First-principles data

Q: What does r2SCAN meta-GGA give for Zr5Bi (C2/m)?
A: The magnetic moment is 0.00 μB per formula unit.